Simulation summary

When hexagonal ordered Hf₀.₅Ti₀.₅Ni₃ (space group P-6m2) is calculated with HSE, the lowest optical phonon at the zone centre (negative if imaginary) is 119.0 cm⁻¹.
We ran r²SCAN on tetragonal ordered Ta₀.₅Nb₀.₅Co₃Al₂ (space group I4/mmm) (-2.25% biaxial strain in (001), no Poisson relaxation) and found that its lowest optical phonon at the zone centre (negative if imaginary) is 112.3 cm⁻¹.
We ran WC on cubic Ag₃Pt (space group Pm-3m) and found that its lowest optical phonon at the zone centre (negative if imaginary) is 114.6 cm⁻¹.
We ran SevenNet-l3i5 (machine-learned potential) on Cu3Au-type Ir₃Nb and found that its lowest optical phonon at the zone centre (negative if imaginary) is 101.2 cm⁻¹.